Simulation summary

formula; symmetry; method; magnetocrystalline anisotropy constant [MJ/m³]; magnetic anisotropy ΔE [meV per magnetic atom]; anisotropy field [T]; hardness parameter κ; upper bound on (BH)_max [kJ/m³]; spin magnetization [T]; experiment
Fe7Ni3; C2/m; r2SCAN + spin-orbit coupling; 0.56; 0.040; 0.63; 0.38; 801; 2.22; Fe0.7Ni0.3 (alloy): saturation moment per atom = 2.272 μB (2 K, mean moment, mainly bcc with minor fcc before annealing)